Computed values

At the HSE06 level, P on In's site next to Zn on In's site in zinc-blende InP [F-43m] shows a net spin moment (charge +1) of 0 μB, a net spin moment (charge 0) of 1 μB and a net spin moment (charge -1) of 0 μB.
At the r2SCAN+rVV10 level, Y<sub>6</sub>SnSe<sub>4</sub> [Cmcm] shows a states at the Fermi level per eV per atom of its element (Y 4d) of 0.89, a states at the Fermi level per eV per atom of its element (Sn 5s) of 0.012, a states at the Fermi level per eV per atom of its element (Sn 5p) of 0.11 and a states at the Fermi level per eV per atom of its element (Se 4p) of 0.074.
At the r2SCAN+rVV10 level, Au(O<sub>2</sub>)F [C222<sub>1</sub>] shows a mean Bader charge (Au) of 1.19 e, a mean Bader charge (O) of -0.29 e and a mean Bader charge (F) of -0.61 e.
According to r²SCAN, LuTaO4 [P21/c] has a mean electron effective mass of 1.90 m_e.
At the PBEsol level, TiV<sub>5</sub>(211) [P-1] shows a work function of 4.55 eV.
According to r2SCAN with HSE06 band edges, O<sub>i</sub> in LaY<sub>7</sub>O<sub>12</sub> [C2/c] (under the most favorable growth conditions for the defect) has a formation energy with Fermi level in mid gap of 0.00 eV.
According to PBEsol, Ru<sub>3</sub>NiCu<sub>3</sub> [Fmm2] has a lattice constant a of 3.732 Å, a lattice constant b of 3.731 Å, a lattice constant c of 24.55 Å, a density of 10.73 g/cm³, a mean distance to the nearest neighbour of 2.511 Å and a mean distance from Ru to its 12 nearest neighbours of 2.604 Å.
At the r2SCAN shifted to the HSE06 gap level, TlCuPuS<sub>3</sub> [Cmcm] shows a theoretical onset above band gap of 0.73 eV, an onset of direct absorption at 10 per μm of 1.81 eV, a direct absorption at 589 nm of 21 per μm and an efficiency of an ideal solar cell 0.5 μm thick by direct absorption of 14.1 %.